{"formula": "CaMg2In2", "sg": "I4/mmm", "xc": "DFT-r2SCAN", "CIE 1976 lightness": 81, "CIE a*": 9, "b* coordinate in CIELAB colour space": 5, "CIELAB chroma C*": 10}
{"formula": "Ag2S", "sg": "P212121", "xc": "r²SCAN+SOC", "remark": "The undoped crystal's own electrons and holes change the coefficient by 10 μV/K or more up to 10²⁰ per cm³ at 300 K, up to 10²⁰ at 600 K and up to 10²⁰ at 900 K, and the second set's often at heavier doping and lower temperature too. Those values, of which some even have their sign reversed, hang on the overlap, and on giving electrons and holes the same relaxation time. r2SCAN can close a real gap. HSE06 gives these bands a gap of 0.11 eV", "intrinsic a-axis thermopower at room temperature [μV/K]": -7, "intrinsic a-axis thermopower at 600 K [μV/K]": -12, "intrinsic a-axis thermopower at 900 K [μV/K]": -24, "Seebeck coefficient S_b of the undoped material at room temperature [μV/K]": -105, "Seebeck coefficient S_b of the undoped material at 600 K [μV/K]": -97, "Seebeck coefficient S_b of the undoped material at 900 K [μV/K]": -88}
{"formula": "LaAsTe", "sg": "Pnma", "xc": "r²SCAN+rVV10 shifted to the HSE06 gap", "refractive index n (λ → ∞)": 3.97, "electronic contribution to the dielectric constant": 15.8, "n at 589 nm": 4.05, "birefringence in the long-wavelength limit": 0.483, "birefringence (λ = 589 nm)": 0.606, "energy at which direct absorption first reaches 1 per micrometre [eV]": 0.50}
{"formula": "rutile GeO2", "sg": "P4_2/mnm", "case": "complex of a vacancy on the Ge sublattice and a Si-for-Ge substitution", "xc": "DFT-HSE06", "remark": "Si_Ge–v_Ge(-4) may not be converged; Si_Ge–v_Ge can rearrange into a lower defect; v_Ge(-4) may not be converged; v_Ge can rearrange into a lower defect", "binding energy for E_F at the CBM (positive = bound) [eV]": 0.22}
{"formula": "Ba8CuGa2", "sg": "C2/m", "xc": "DFT-r2SCAN", "ΔH_f [eV per atom]": -0.15}
{"formula": "C16H21ClNRu", "sg": "P-1", "xc": "r²SCAN+rVV10 shifted to the HSE06 gap", "refractive index for 589 nm light polarised at an angle of 26° to the b-axis": 1.89, "n at 589 nm along the indicatrix axis 23° from the crystallographic c axis": 1.99, "n (λ = 589 nm, E at 49° to a)": 2.46}
{"formula": "PbFCl-type GdOCl", "case": "at 600 kelvin", "xc": "DFT-r2SCAN", "a-axis lattice thermal conductivity of a single 100 nm grain [W/m·K]": 3.2, "b-axis κ_ph within one 100 nm crystallite [W/m·K]": 3.2, "intragrain lattice thermal conductivity along c for a grain size of 100 nm [W/m·K]": 0.68}
{"formula": "CaLa2CrO6", "sg": "P-1", "xc": "r²SCAN+U and HSE06", "wavenumber of the most intense infrared band [cm^-1]": 323, "absolute infrared intensity of the most intense band [km/mol]": 1175, "IR intensity summed over all modes [km/mol]": 11260, "max. polar LO freq. [cm^-1]": 717}
{"formula": "Ag3SbS4", "sg": "I-42m", "xc": "DFT-r2SCAN", "magnitude of C_Q(S) [MHz]": 29.3, "highest nuclear quadrupole resonance frequency of sulfur [MHz]": 14.7}
{"formula": "zinc-blende AlAs", "case": "vanadium-for-Al substitution", "xc": "r²SCAN with HSE06 band edges", "number of unpaired electrons in the +1 charge state": 1, "number of unpaired electrons in the 0 charge state": 2, "number of unpaired electrons in the -1 charge state": 3}
{"formula": "PbS3O10", "sg": "Pbcn", "xc": "DFT-r2SCAN", "occupation n_6s per Pb atom": 1.9, "occupied Pb 6s band center relative to the valence band maximum [eV]": -4.52, "occupation n_6p per Pb atom": 0.7, "occupied Pb 6p band center relative to the valence band maximum [eV]": -4.92, "occupation n_3p per S atom": 1.4, "occupied S 3p band center relative to the valence band maximum [eV]": -6.45}
{"formula": "B2 RhAl", "sg": "Pm-3m", "case": "+2% (111) biaxial strain, out-of-plane dimension fixed", "xc": "DFT-HSE06", "remark": "without LO-TO splitting", "top zone-centre optical mode [cm^-1]": 277}
{"formula": "Y3ScO6", "sg": "R-3", "case": "Cl-for-O substitution, 18f site, fractional coordinates 0.03, 0.21, 0.4", "xc": "DFT-HSE06", "emission linewidth at room temperature for hole capture by the 0 charge state [eV]": 0.71}
{"formula": "Ta3WTe2S6", "sg": "Imm2", "xc": "r²SCAN+rVV10", "mean Bader basin volume V_Bader of Ta [Å3]": 13.4, "mean Bader basin volume V_Bader of W [Å3]": 13.8, "mean Bader basin volume V_Bader of Te [Å3]": 30.3, "mean Bader basin volume V_Bader of S [Å3]": 23.4}
{"formula": "ordered Mg0.2Cd0.8S0.6Te0.1Se0.3", "sg": "Pm", "case": "external pressure of 6 GPa", "xc": "GW (G0W0 from r²SCAN)", "calculated lowest direct band-gap energy E_dir [eV]": 2.241}
{"formula": "nickel-molybdenum-silicon-phosphorus glass (48 at.% Ni, 22 at.% Mo, 21 at.% Si and 9 at.% P)", "xc": "DFT-r2SCAN", "remark": "a learned potential made the glass", "mass density [g/cm^3]": 7.894, "mean coordination number": 11.723, "bond length averaged over all bonds [Å]": 2.569, "ΔE_form [eV per atom]": -0.307}
{"formula": "Ca5B3N6", "sg": "Im-3m", "xc": "DFT-r2SCAN", "shear modulus [GPa]": 45, "tensile modulus [GPa]": 116}
{"formula": "Ca4PBiO", "sg": "I4mm", "xc": "DFT-PBEsol", "V/N [Å^3/atom]": 23.7}
{"formula": "Zr2TiTe4", "sg": "C2/m", "xc": "r²SCAN+rVV10", "V_zz at the Zr nucleus [×10²¹ V/m²]": -4.77, "(V_xx − V_yy)/V_zz at the Zr site": 0.01, "magnitude of C_Q(Zr) [MHz]": 20.3, "highest nuclear quadrupole resonance frequency of zirconium [MHz]": 6.09, "V_zz at the Ti nucleus [×10²¹ V/m²]": -2.84, "(V_xx − V_yy)/V_zz at the Ti site": 0.36}
{"formula": "Sc2NbNi9", "sg": "P4/mmm", "xc": "DFT-r2SCAN", "small-sphere absorption in water over the 400–700 nm range [μm²/μm³]": 8.4, "small-sphere absorption in water over the 700–1350 nm range [μm²/μm³]": 2.0}
{"formula": "Zn2As2O7", "sg": "C2/c", "case": "N-for-O substitution, 8f site, fractional coordinates 0.13, 0.5, 0.77", "xc": "r²SCAN with HSE06 band edges", "ε(0/−) − E_v [eV]": 1.84, "E_c − ε(0/−) [eV]": 2.35}
{"formula": "MoP2", "sg": "Cmc2_1", "case": "+1.5% uniaxial strain parallel to [100]", "xc": "DFT-r2SCAN", "V/N [Å^3/atom]": 14.9}
{"formula": "Ag16Cd7Ge8WTe8Se24", "sg": "P1", "xc": "r²SCAN+rVV10", "V/N [Å^3/atom]": 27.2}
{"formula": "InGeTe2", "sg": "P21/c", "case": "(001) surface", "xc": "r²SCAN+rVV10", "remark": "perhaps lowered by a distortion", "surface energy γ [J m-2]": 0.21}
{"formula": "Ti8RhCu3", "sg": "P4/mmm", "xc": "DFT-r2SCAN", "density of states at the Fermi level [per eV per atom]": 0.42}
{"formula": "Cd2MgS2Te", "sg": "Imm2", "xc": "DFT-PBEsol", "remark": "doubtful", "average high-frequency dielectric constant": 6.238, "static refractive index n(0) averaged over directions": 2.498}
{"formula": "Lu2ZrO5", "sg": "Cmcm", "case": "at 600 K", "xc": "DFT-r2SCAN", "a-axis lattice thermal conductivity of a single 100 nm grain [W/m·K]": 4.4, "b-axis κ_ph within one 100 nm crystallite [W/m·K]": 2.8, "intragrain lattice thermal conductivity along c for a grain size of 100 nm [W/m·K]": 4.2}
{"formula": "Tl2AgCuSe4", "sg": "I-4", "xc": "r²SCAN+rVV10", "copper 3d band centre (filled states only, Fermi level at zero) [eV]": -2.11, "occupation n_4p per Se atom": 4.6, "selenium 4p band centre (filled states only, Fermi level at zero) [eV]": -3.18}
{"formula": "amorphous Hf17.7Ta10.9Y3.5O67.9", "xc": "r²SCAN+rVV10", "remark": "a learned potential made the glass", "harmonic specific heat at 500 K [J/g·K]": 0.339, "harmonic specific heat at 600 K [J/g·K]": 0.351}
{"formula": "CrRu3", "sg": "Imm2", "case": "neutral Cr vacancy, 36-atom cell", "xc": "DFT-HSE06", "N(E) within ~0.4 eV of E_F [states/eV per atom]": 0.739}
{"formula": "Te2Se", "case": "2D slab, 180°-twisted bilayer, Te-on-Se stacking", "xc": "mTASK", "remark": "doubtful", "E_vac − E_VBM [eV]": 5.63}
{"formula": "Sc4AsTe3", "sg": "Cmmm", "xc": "PET-OMAD-S (machine-learned potential)", "incompressibility [GPa]": 72}